Simulation summary

- Ag2Nb2(P2O7)3 (P63/m): DFT-r2SCAN energy above the convex hull 0.0 meV/atom, E_coh 5.45 eV/atom, density 3.36 g/cm^3
- In3NAs2 (Imm2): DFT-r2SCAN lattice parameter along the a axis 4.041 angstrom, b-axis length 12.26 angstrom, c-axis lattice parameter 5.680 angstrom, density 5.998 g/cm^3, average nearest-neighbor distance 2.338 angstrom
- Ti2TaTe6 (titanium tantalum telluride) (C2/m): r²SCAN+rVV10 free-carrier plasma energy without interband screening 3.06 eV, minimum unscreened plasma energy over polarizations 1.19 eV, position of the lowest plasmon resonance 17.88 eV, percentage of solar radiation absorbed by an opaque slab 56 %, light transmittance τ_v of a 10 nm layer 50 %, spectral width of the indefinite-permittivity range 0.00 eV
- calomel (dimercury dichloride): HSE06+D3 calculated lowest direct band-gap energy E_dir 4.132 eV, hole eff. mass (directional harmonic avg.) 1.318 m₀
- Zn2AgCu3Si2Te8 (C2): PET-OMAD-S (machine-learned potential) cell volume per atom 26.9 A^3/atom
- a-Co0.73Hf0.13Mo0.08B0.06: DFT-r2SCAN (remark: a learned potential made the glass) density 10.1 g/cm^3
- Hf3TiS8 (R-3m): r²SCAN+rVV10 conduction-band effective mass parallel to the ab plane 0.61 m₀, conduction-band effective mass along c 1.4 m₀
- BaV2O6·H2O (P212121): optB86b-vdW isotropic shear modulus 17.9 GPa, isotropic Young's modulus 45.9 GPa, ν (polycrystalline) 0.282, c11 63.0 GPa, c12 31.7 GPa, c13 24.7 GPa